First-principles data

r²SCAN predicts that ScAm₃O₆ [R3̄, no. 148] has a unit cell volume (hexagonal axes) of 921.0 Å³, a number of atoms in the cell of 60 and a volume per atom of 15.35 Å³.
r2SCANh predicts that BaMgS₂ [Fdd2, no. 43] has a unit cell volume of 871.7 Å³ and a number of formula units Z of 8.